Simulation summary

formula, space group, functional, remark, result
tetragonal Sc3Rh2Pt, "P4/mmm, No. 123", PBEsol, -, unit cell volume (Z = 1) 99.41 Å³; volume per atom 16.57 Å³
hexagonal AuHg, "P63/mmc, No. 194", PBE+D3(BJ), -, conventional cell volume 90.59 Å³; number of formula units Z 2
monoclinic Cu2ZrTe3, "C2/m, No. 12", r2SCAN+rVV10, -, volume of the conventional unit cell 596.2 Å³; number of formula units Z 4
BaLaZnIn3, P3m1, r2SCAN, -, conventional cell volume (6 atoms) 180.1 Å³
CuHg2BSeS3, P1, PBEsol, -, cell volume (8 atoms) 156.5 Å³
trigonal Mg2TaSe3, "P-3m1, No. 164", SevenNet-0 (machine-learned potential), -, cell volume V 114.8 Å³; number of atoms in the cell 6
monoclinic Al2AsP, "Cm, No. 8", MACE-MPA-0+D3(BJ) (machine-learned potential), -, volume of the unit cell 170.8 Å³; number of formula units Z 2; volume per atom 21.35 Å³
3R-AgNiO2, R-3m, PET-OMat-S (machine-learned potential), -, unit cell volume (hexagonal axes) 143.8 Å³; number of atoms in the cell 12
Cu3SbS4, I-43m, PBEsol, -, unit cell volume 266.3 Å³; number of atoms in the cell 16; volume per atom 16.65 Å³
Tl3AsO4, P63, r2SCAN, -, cell volume V 344.8 Å³; number of atoms in the cell 16
monoclinic BaSr3Hg4In4, "Pm, No. 6", HSE06, -, unit cell volume 360.0 Å³; number of formula units Z 1
tetragonal Zr4AuGa, "I422, No. 97", r2SCAN, -, volume of the conventional unit cell (Z = 2) 249.2 Å³
triclinic Ag16Al15SbSe8S24, "P1, No. 1", r2SCANh, -, unit cell volume (Z = 1) 1423 Å³; volume per atom 22.24 Å³
rhombohedral InAlAsSb, "R3m, No. 160", PBE, -, cell volume V (hexagonal axes) 286.6 Å³; number of atoms in the cell 12
monoclinic MnFeSe2I, "C2/m, No. 12", r2SCAN+rVV10, -, cell volume 522.8 Å³; number of formula units Z 4
tetragonal Ta3S2, "I4/mmm, No. 139", r2SCAN+D3(BJ), -, volume of the unit cell (Z = 2) 169.6 Å³; volume per atom 16.96 Å³
tetragonal GaAlP2, "P-4m2, No. 115", PET-OMAD-S (machine-learned potential), -, volume of the unit cell 81.18 Å³; number of formula units Z 1
tetragonal Pd4Ge, "P4/nbm, No. 125", PBEsol, -, cell volume V 153.0 Å³; number of atoms in the cell 10
triclinic K2Ca2I5Br, "P1, No. 1", PET-OMat-S (machine-learned potential), -, unit cell volume 452.2 Å³; number of atoms in the cell 10; volume per atom 45.22 Å³
chalcopyrite zinc tin antimonide, -, HSE06, -, unit cell volume (16 atoms) 507.4 Å³; volume per atom 31.71 Å³
FeSb, P63/mmc, PET-OMat-S (machine-learned potential), -, volume of the unit cell (4 atoms) 69.91 Å³
tetragonal UNiSb2, "P4/nmm, No. 129", PET-OMat-S (machine-learned potential), not the ground state, unit cell volume (8 atoms) 172.8 Å³
cubic LaAg5, "F-43m, No. 216", r2SCAN+SOC, -, cell volume V (24 atoms) 490.5 Å³
TaHfPt2Te8, P2/m, PET-MAD-S 1.6 (machine-learned potential), doubtful: it relaxed to a cell whose proportions differ from the given one's by over 8%, cell volume V (Z = 1) 348.4 Å³
GaSiSb, Imm2, r2SCAN+rVV10, -, volume of the conventional unit cell (12 atoms) 304.2 Å³
rhombohedral rubidium iodide, "R3m, No. 160", r2SCAN, -, "volume of the conventional unit cell (hexagonal axes, Z = 6) 609.6 Å³"
cubic DyAg2In, "Fm-3m, No. 225", r2SCAN, -, unit cell volume (Z = 4) 332.8 Å³
Zr9C2N4, P-3c1, r2SCAN, -, cell volume (Z = 2) 443.4 Å³; volume per atom 14.78 Å³
rhombohedral Ti7NbC4, "R3m, No. 160", HSE06, -, cell volume (hexagonal axes) 478.3 Å³; number of atoms in the cell 36; volume per atom 13.28 Å³
rhombohedral In5Al2As4Bi3, "R3m, No. 160", PBEsol, -, "volume of the conventional unit cell (hexagonal axes, 42 atoms) 1280 Å³"
rhombohedral BGa3Al3Sb7, "R3m, No. 160", PBEsol, -, "unit cell volume (hexagonal axes, Z = 3) 1150 Å³"
tetragonal Li4NI, "P4/nmm, No. 129", HSE06+D3, -, unit-cell volume (Z = 2) 248.0 Å³